Computed values

compound, symmetry, method, average net Bader charge per Sr atom [e], average net Bader charge per Sn atom [e], average net Bader charge per Bi atom [e]
Sr2Sn2Bi, P4/mbm, r2SCAN+rVV10, 1.35, -1.06, -0.59